Simulation summary

tetragonal Pd₂CuAl₄ [P4/mmm]; DFT (r2SCAN); basal-plane resistivity due to electron-phonon scattering at 300 K: 7.004 μΩ·cm; 300 K lattice-scattering resistivity along c: 8.438 μΩ·cm; electron-phonon interaction constant lambda: 0.364; electronic mean free path ℓ at 300 K: 13.94 nm
trigonal SrCaZn₂Si₂ [P-3m1]; DFT (r2SCAN) (remark: doubtful); basal-plane resistivity due to electron-phonon scattering at 300 K: 74.58 μΩ·cm; 300 K lattice-scattering resistivity along c: 261.8 μΩ·cm; electron-phonon interaction constant lambda: 0.202; electronic mean free path ℓ at 300 K: 12.77 nm
trigonal Co₂GaGe₂ [P-3m1]; DFT (r2SCAN); basal-plane resistivity due to electron-phonon scattering at 300 K: 10.24 μΩ·cm; 300 K lattice-scattering resistivity along c: 20.18 μΩ·cm; electron-phonon interaction constant lambda: 0.178; electronic mean free path ℓ at 300 K: 14.56 nm
tetragonal Ta₃Ti₃N₄ [P4mm], constrained to the Ta₃W₃N₄ lattice; DFT (r2SCAN); basal-plane resistivity due to electron-phonon scattering at 300 K: 31.25 μΩ·cm; 300 K lattice-scattering resistivity along c: 273.4 μΩ·cm; electron-phonon interaction constant lambda: 0.598; electronic mean free path ℓ at 300 K: 2.965 nm
hexagonal Hf₄GaAlN₂ [P-6m2]; DFT (r2SCAN); basal-plane resistivity due to electron-phonon scattering at 300 K: 20.17 μΩ·cm; 300 K lattice-scattering resistivity along c: 34.47 μΩ·cm; electron-phonon interaction constant lambda: 0.378; electronic mean free path ℓ at 300 K: 7.444 nm
hexagonal Hf₄AsN₂S [P-6m2]; DFT (r2SCAN); basal-plane resistivity due to electron-phonon scattering at 300 K: 31.75 μΩ·cm; 300 K lattice-scattering resistivity along c: 59.44 μΩ·cm; electron-phonon interaction constant lambda: 0.677; electronic mean free path ℓ at 300 K: 4.317 nm
rhombohedral ScNbC₂ [R-3m]; DFT (r2SCAN); basal-plane resistivity due to electron-phonon scattering at 300 K: 26.04 μΩ·cm; 300 K lattice-scattering resistivity along c: 25.85 μΩ·cm; electron-phonon interaction constant lambda: 0.297; electronic mean free path ℓ at 300 K: 11.58 nm
tetragonal W₅Cu [P4/mmm], constrained to the Nb₅Cu lattice; DFT (r2SCAN); basal-plane resistivity due to electron-phonon scattering at 300 K: 45.87 μΩ·cm; 300 K lattice-scattering resistivity along c: 38.72 μΩ·cm; electron-phonon interaction constant lambda: 0.536; electronic mean free path ℓ at 300 K: 4.762 nm